Calculated properties

compound & symmetry & system & theory & result \\
\hline
Sn2GeSi & Pmm2 & -0.75% uniaxial strain along [010] & DFT-r2SCAN & longest Sn–neighbour distance in the first coordination sphere 2.773 Å; mean transverse strain ε$_{trans}$ 0.167 % \\
V2MoSn & Ama2 & - & DFT-r2SCAN & longest Sn–neighbour distance in the first coordination sphere 2.844 Å \\
SnSi$_2$ & Imma, No. 74 & -1.5% equibiaxial strain in (001) & DFT-r2SCAN & longest Sn–neighbour distance in the first coordination sphere 2.753 Å; lattice strain perpendicular to the (001) planes 1.288 % \\